Computed values

We ran PET-OMat corrected by r²SCAN+rVV10, by thermodynamic integration on Y8C3N in R-3m and found that its enthalpy of fusion from a DFT-corrected potential is 329 kJ/mol, its volume change on fusion from a machine-learning potential with DFT corrections is 4.3 % and its melting temperature is 1827 K.
When Sc2TiN3 (scandium titanium nitride) in I4/mmm is calculated with PET-MAD corrected by r²SCAN, by thermodynamic integration, the enthalpy of fusion from a DFT-corrected potential is 326.4 kJ/mol, the volume change on fusion from a machine-learning potential with DFT corrections is 24.7 % and the melting temperature is 3297 K.